We ran HSE06 on Cd4HgS3Se2 in Imm2 and found that its volume of the unit cell is 539.8 Å³ and its number of formula units Z is 2. When MgCsH3 in R-3m is calculated with PET-OMAD-S+D3(BJ) (machine-learned potential), the unit cell volume (hexagonal axes, 45 atoms) is 679.3 Å³ and the volume per atom is 15.10 Å³. When Bi4O9B2 in P21/c is calculated with r2SCAN+D4, the cell volume V (60 atoms) is 808.2 Å³. When Bi3LaO4S2 in Pm is calculated with r2SCAN, the volume of the conventional unit cell is 185.8 Å³ and the number of atoms in the cell is 10. When Pd2Co3La in Cmmm is calculated with r2SCAN+rVV10, the unit cell volume (Z = 2) is 193.1 Å³ and the volume per atom is 16.09 Å³. We ran PBE on Bi2Hg2PdLi in P4222 and found that its volume of the conventional unit cell is 275.4 Å³ and its number of formula units Z is 2. When Au2ZrHf in Pmmm is calculated with r2SCAN, the unit cell volume is 77.35 Å³, the number of formula units Z is 1 and the volume per atom is 19.34 Å³. When CdGePBi in I212121 is calculated with LDA, the unit-cell volume is 425.5 Å³, the number of formula units Z is 4 and the volume per atom is 26.59 Å³. We ran rev-vdW-DF2 on YGaI in P-3m1 and found that its unit-cell volume is 171.1 Å³ and its number of atoms in the cell is 6. When RbUBS4 in P21/m is calculated with r2SCAN, the conventional cell volume (Z = 2) is 328.6 Å³. When cesium silver indium chloride double perovskite in Fm-3m is calculated with PET-OMAD-S (machine-learned potential), the volume of the conventional unit cell (40 atoms) is 1119 Å³ and the volume per atom is 27.96 Å³. When InTl2CsCl6 in R3 is calculated with r2SCAN, the unit cell volume (hexagonal axes, 30 atoms) is 1059 Å³ and the volume per atom is 35.30 Å³. When CdMg2S3 in Cc is calculated with r2SCAN+rVV10, the unit cell volume (24 atoms) is 557.0 Å³ and the volume per atom is 23.21 Å³. We ran r2SCAN on MoS3 (molybdenum trisulfide) in Imma and found that its volume of the conventional unit cell (Z = 4) is 308.4 Å³. When Zn6TeS2Se3 in C2 is calculated with PBE, the unit cell volume (Z = 2) is 563.1 Å³. When half-Heusler NiHoSb is calculated with HSE06+D3, the unit cell volume is 235.6 Å³ and the number of atoms in the cell is 12.